| Formula | Symmetry | System | Functional | Remark | Energy of formation [eV/atom] | experiment |
|---|---|---|---|---|---|---|
| tetragonal YScPd14 | #123 | - | r²SCAN | - | -0.43 | - |
| trigonal MnPdCl6 | #162 | - | r2SCAN+U+rVV10 | - | -0.90 | - |
| Ge2HfZrO6 | Pc | 2 + 2 superlattice | DFT-LDA | doubtful: it includes the strain energy of another functional's geometry | -2.76 | - |
| monoclinic trimagnesium dinitride (Mg3N2) | #12 | - | r²SCAN | - | -0.81 | Mg3N2 (Ia-3): formation enthalpy = -461.2 kJ/mol (298 K) |
| La6Si2Te3Se | C2/m | - | r2SCAN+rVV10 | - | -1.63 | - |
| monoclinic Fe5O8 | #12 | - | r2SCAN+U | - | -1.52 | - |
| orthorhombic Ga2InNSb2 | #44 | - | HSE | - | -0.07 | - |
| W2Co6AlCu3 | I4mm | - | HSE | doubtful: the cell isn't fully relaxed | 0.01 | - |